{"compound": "orthorhombic Zr6Ru5Pt", "space_group": "Immm, no. 71", "system": "99Ru Mössbauer parameters", "method": "r2SCAN", "mean isomer shift against Ru metal [mm/s]": -0.04}
{"compound": "orthorhombic Ru2Sn3", "space_group": "Pcca, no. 54", "system": "99Ru Mössbauer parameters", "method": "r2SCAN", "mean isomer shift against Ru metal [mm/s]": -0.70}
{"compound": "tetragonal La2Ru3IrGe4", "space_group": "P-4m2, no. 115", "system": "99Ru Mössbauer parameters", "method": "r2SCAN", "mean isomer shift against Ru metal [mm/s]": -0.47}
{"compound": "TiRu3O8", "space_group": "Immm", "system": "99Ru Mössbauer spectrum", "method": "r2SCAN", "mean isomer shift against Ru metal [mm/s]": -0.26}
{"compound": "tetragonal Zr2CoRu5B2", "space_group": "P4/mbm, no. 127", "system": "99Ru Mössbauer parameters", "method": "r2SCAN", "mean isomer shift against Ru metal [mm/s]": -0.16}
{"compound": "tetragonal Ti4CrRu3", "space_group": "P4/mmm, no. 123", "system": "99Ru Mössbauer parameters", "method": "r2SCAN", "mean isomer shift against Ru metal [mm/s]": 0.05}
{"compound": "CrNiRu3", "space_group": "P21/m", "system": "99Ru Mössbauer spectrum", "method": "r2SCAN", "mean isomer shift against Ru metal [mm/s]": 0.05}
{"compound": "monoclinic Ni2Ru2Ir", "space_group": "P21/m, no. 11", "system": "99Ru Mössbauer parameters", "method": "r2SCAN", "mean isomer shift against Ru metal [mm/s]": -0.03}